DFT results

* monoclinic K2NaCrBr6 in P21/c: r2SCAN+U+rVV10 Curie temperature TC 3.9 K, mean-field transition temperature TMF 5.1 K, Curie–Weiss temperature 5.1 K, bandwidth of the spin-wave dispersion 1.3 meV, spin-wave stiffness 7.7 meV Å², A_exch 0.03 pJ/m